Computed values

* Rb2NaZrOF5 in I4mm: r²SCAN Rb 4p electron count per atom (filled states) 6.0, VBM-referenced center of mass of the occupied Rb 4p partial DOS -8.52 eV, Zr 4d electron count per atom (filled states) 1.7, VBM-referenced center of mass of the occupied Zr 4d partial DOS -2.79 eV, O 2p electron count per atom (filled states) 4.9, VBM-referenced center of mass of the occupied O 2p partial DOS -0.20 eV
* Ta4NbV in C2/m: r²SCAN Ta 5d electron count per atom (filled states) 4.0, Ta 5d-band center vs. E_F (occupied states) -1.79 eV, Nb 4d electron count per atom (filled states) 4.4, Nb 4d-band center vs. E_F (occupied states) -1.73 eV, V 3d electron count per atom (filled states) 3.8, V 3d-band center vs. E_F (occupied states) -1.40 eV
* VCrMnAl in F-43m: r²SCAN Al 3p electron count per atom (filled states) 2.6, Al 3p-band center vs. E_F (occupied states) -3.33 eV
* TaFeNiAl in F-43m: r²SCAN Ta 5d electron count per atom (filled states) 4.1, Ta 5d-band center vs. E_F (occupied states) -3.04 eV, Fe 3d electron count per atom (filled states) 7.0, Fe 3d-band center vs. E_F (occupied states) -1.85 eV, Ni 3d electron count per atom (filled states) 8.7, Ni 3d-band center vs. E_F (occupied states) -2.93 eV